Simulation summary

| Compound | Symmetry | Case | Functional | Remark | E_surf [J m-2] |
|---|---|---|---|---|---|
| TaW | #129 | (100) slab, a half layer of TaW termination above TaW | r²SCAN | - | 3.66 |
| Cs3NaGe2Si2 | Pnma | (101) surface | r²SCAN | perhaps lowered by a distortion | 0.26 |
| spinel La₂CdSe₄ | - | (310) slab | r2SCAN+rVV10 | - | 0.59 |
| ReC12As3N12F32 | P1 | (001) surface | r²SCAN | - | 0.01 |
| GdFe₃B₂ | #191 | (11-21) slab | r²SCAN | perhaps lowered by a distortion | 1.98 |
| Y₂Te₃ | #71 | (011) slab | r2SCAN+rVV10 | - | 0.42 |
| LaTaON2 | Pna21 | (100) surface | r²SCAN | - | 1.51 |
| Zn₄Si₂O₇(OH)₂·H₂O | #44 | (110) slab | r2SCAN+rVV10 | - | 0.66 |
| ZrCuSiAs | #129 | (100) slab, ZrCuSiAs termination above ZrCuSiAs | r²SCAN | - | 1.75 |
| Ca₃ZrPd₄ | #123 | (110) slab, film 12.0 angstroms in thickness | vdW-DF3-opt1 | doubtful: it includes the strain energy of another functional's geometry | 1.05 |
| CoPt2Cu | P4/mmm | (110) surface, 7.6 Å film | r²SCAN | - | 2.09 |
| RbKSn2O3 | R-3m | (0001) surface | r²SCAN | - | 0.27 |
| BaSn2Te3 | C2/c | (100) surface, 14.0 Å film | PBEsol | - | 0.29 |
| Cs4Te3S3 | P21 | (101) surface | r2SCAN+rVV10 | - | 0.27 |
| LaMg₂H₇ | #92 | (001) slab | r²SCAN | - | 0.70 |
| CuAl | #51 | (001) slab | r²SCAN | - | 0.95 |